Computed values

We ran r2SCAN on the 121Sb Mössbauer spectrum of Fe3PtSb8 (space group P2/m) and found that its average isomer shift relative to InSb is -0.42 mm/s. We ran r2SCAN on antimony-121 Mössbauer spectra of tetragonal Hf2PdSb3 (space group P-4m2) and found that its average isomer shift relative to InSb is 0.73 mm/s. When antimony-121 Mössbauer spectra of rhombohedral Sn3Sb8 (space group R-3m) is calculated with r²SCAN+rVV10, the average isomer shift relative to InSb is -2.03 mm/s. When the 121Sb Mössbauer spectrum of RbKSb2S4 (space group C2) is calculated with r²SCAN+rVV10, the average isomer shift relative to InSb is -3.96 mm/s.